| Formula | Space group | System | Method | Remark | Result |
|---|---|---|---|---|---|
| MgScHf | P4/nmm | - | DFT (r2SCAN) | - | mean atomic volume 22.9 Å³/atom |
| FeCoAl2 | Fm-3m | at a pressure of 15 GPa | PBEsol+DMFT | - | maximum dynamically screened moment of a d shell in the paramagnetic state 0.267 μ_B; highest instantaneous on-site magnetic moment of the d electrons 1.580 μ_B; m*/m_band 1.375 |
| Rb3La2UTe6 | C2/m | - | r2SCAN+rVV10 | - | electric field gradient V_zz at La 1.92 ×10²¹ V/m²; η_Q(La) 0.02; La quadrupolar coupling constant C_Q (absolute value) 9.56 MHz; highest-frequency La NQR line 2.05 MHz |
| Ag2F5 | P-1 | neutral Ag vacancy, 2i site at (0.46, 0.78, 0.25), Ag-rich conditions | DFT (r2SCAN) | - | unrelaxed formation energy E_f 5.00 eV; change in total magnetization 1 μ_B |
| SrGaSi | P6_3/mmc | - | DFT (r2SCAN) | - | bare conduction-electron plasma energy E_p 3.93 eV; smallest principal Drude plasma energy ħω_p 2.91 eV; lowest plasmon energy ħω_pl 12.79 eV; absorptance averaged over the solar spectrum in the opaque limit 57 %; T_lum (film thickness 10 nm) 36 %; hyperbolic spectral bandwidth Δ(ħω) 0.12 eV |
| Sc6As2PS3 | C2/m | - | PET-MAD-S 1.6 (machine-learned potential) | - | transverse sound velocity v_t of the polycrystalline aggregate 3.814 km/s; Debye temperature Θ_D from the average sound velocity 472.4 K |
| Gd2W4O15 | P2_1/c | - | DFT (r2SCAN) | - | bulk-to-shear modulus ratio 1.72; speed of longitudinal sound waves 3.71 km/s; transverse sound velocity 2.12 km/s; mean sound velocity v_m 2.36 km/s; Debye temperature θ_D 277 K; amorphous limit of the lattice thermal conductivity 0.69 W/mK |
| YAgMgTe3 | P21/m | electrons | r2SCAN+SOC | The undoped crystal's own electrons and holes change the coefficient by 10 μV/K or more up to 10¹⁹ per cm³ at 900 K, and the second set's often at heavier doping and lower temperature too. Those values hang on the gap, and on giving electrons and holes the same relaxation time. r2SCAN usually makes a gap too narrow. HSE06 gives these bands a gap of 0.89 eV | maximum S²σ/τ at 300 K 4.6 ×10¹⁰ W/(m K² s); maximum S²σ/τ at 600 K 11 ×10¹⁰ W/(m K² s); maximum S²σ/τ at 900 K 16 ×10¹⁰ W/(m K² s) |
| CuMnP2S6 | C2 | - | r2SCAN+rVV10 | - | electron effective mass along a 1.1 mₑ; m_e*[010] 1.2 mₑ; out-of-plane (⊥ ab) electron effective mass m* 7.7 mₑ |
| NaSrRhH6 | F-43m | - | DFT (r2SCAN) | - | conduction-band effective mass 0.55 mₑ |
| Ba3ZrHf2O9 | P4/mmm | at 3 GPa | optB88-vdW | - | conduction-band effective mass 0.50 mₑ |
| CaIrAl5 | P4/mmm | - | DFT (r2SCAN) | - | bare conduction-electron plasma energy E_p 4.52 eV; smallest principal Drude plasma energy ħω_p 3.87 eV; lowest plasmon energy ħω_pl 15.91 eV; localised surface plasmon Q factor (−ε_1/ε_2) for 633 nm light 0.06; absorptance averaged over the solar spectrum in the opaque limit 41 %; T_lum (film thickness 10 nm) 21 % |
| Ag2HfTi2S6 | P-31m | - | hybrid DFT (HSE06) | - | calculated direct gap E_g^dir 0.76 eV; calculated E_gap with SO coupling 0.73 eV |
| Ti3MnRu2Al3 | P-62m | - | DFT (r2SCAN) | - | abs. cross section per particle volume (small sphere in water, 400–700 nm) 8.3 μm²/μm³; abs. cross section per particle volume (small sphere in water, 700–1350 nm) 3.5 μm²/μm³ |
| Rb2AgHgBr5 | Cmc2_1 | - | r2SCAN+rVV10 | - | electric field gradient V_zz at Ag 7.04 ×10²¹ V/m²; η_Q(Ag) 0.40 |
| CaB2C2 | I4/mcm | - | DFT (r2SCAN) | - | dν/dP of the highest-wavenumber mode 7.2 cm-1/GPa; Grüneisen parameter γ_i of the highest-wavenumber mode 0.62; minimum Grüneisen coefficient of vibrational modes with wavenumbers of at least 50 cm-1 -0.09; volumetric elastic modulus 112 GPa |
| Ba2AcAlO5 | I4/mcm | (101) surface plane | DFT (r2SCAN) | - | surface energy 0.63 J/m2 |
| β-Ga2O3 | C2/m | Zr on Ga's site, site 4i at 0.34 0 0.19, in the growth that favours it most | r2SCAN with HSE06 band edges | further charges may be stable | formation energy (E_F = E_g/2) -0.45 eV |
| Ta4FeNi | P4/mcc | - | r2SCAN+SOC | - | orbital magnetic moment of tantalum with spins along the a axis -0.008 μ_B; orbital magnetic moment of iron with spins along the a axis 0.046 μ_B; orbital magnetic moment of nickel with spins along the a axis 0.012 μ_B |
| Ca2PbI6 | R-3m | - | hybrid DFT (HSE06) | - | calculated direct gap E_g^dir 3.33 eV; calculated E_gap with SO coupling 2.38 eV; calculated E_g^dir (with SOC) 2.38 eV |
| Sc2Zr2FeRuCo2 | I4mm | - | hybrid DFT (HSE06) | - | longitudinal sound velocity v_l (polycrystalline) 5.981 km/s; transverse sound velocity v_t of the polycrystalline aggregate 3.332 km/s; Debye temperature Θ_D from the average sound velocity 440.0 K |
| YZrTiNi9 | R3m | under biaxial strain of +2% in the (0001) plane, other dimensions fixed | DFT (r2SCAN) | - | density of states N(E) averaged over approximately E_F ± 0.4 eV 1.077 states/eV per atom; energy relative to the unstrained structure 13.16 meV per atom; mean in-plane normal stress in the tension-positive convention 7.612 GPa |
| In2GaF5 | P4/mmm | - | DFT (r2SCAN) | - | In 5s orbital occupancy per atom 1.8; normalized first moment of the occupied In 5s projected density of states about the VBM -1.27 eV; In 5p orbital occupancy per atom 0.4; normalized first moment of the occupied In 5p projected density of states about the VBM -3.73 eV; Ga 4s orbital occupancy per atom 0.4; normalized first moment of the occupied Ga 4s projected density of states about the VBM -7.31 eV |
| V2CoAl | I4/mmm | - | DFT (r2SCAN) | - | calculated bandgap energy 0.00 eV |